DFT results

When monoclinic CaIn2Bi3 in C2/c is calculated with r2SCAN+rVV10, the mean Bader charge on calcium atoms is 1.34 e, the mean Bader charge on indium atoms is 0.11 e and the mean Bader charge on bismuth atoms is -0.52 e.
When monoclinic LaRuSi2 in P21/m is calculated with r2SCAN, the V_zz(La) is 2.20 ×10²¹ V/m², the La quadrupolar asymmetry parameter η_Q is 0.45, the La quadrupolar coupling magnitude is 10.9 MHz, the La NQR frequency ν_NQR (highest line) is 2.30 MHz, the V_zz(Ru) is -3.51 ×10²¹ V/m² and the Ru quadrupolar asymmetry parameter η_Q is 0.45.
We ran r2SCAN+rVV10 with HSE06 band edges on Amm2 BaTiO3(100) on I4mm Pb2ZrTiO6(110) [perovskite (100)] and found that its valence band offset (film relative to the substrate) is -0.69 eV.
When rhombohedral Sn5S2Se2Te in R3m is calculated with PET-OMat-S (machine-learned potential), the lowest q = 0 optical phonon frequency ν_opt (minus sign if imaginary) is 23.56 cm^-1.